DFT results

Na8CmSi6O18 [R-3m] | r2SCAN | calculated lowest direct bandgap 0.17 eV